Calculated properties

Compound & Space group & Functional & Result \\
\hline
YB4 (yttrium boride) & P4/mbm & r²SCAN & cell volume (Z = 4) 202.6 Å³ \\
L21 LuCu2In & - & r²SCAN & conventional cell volume 273.6 Å³; number of formula units Z 4 \\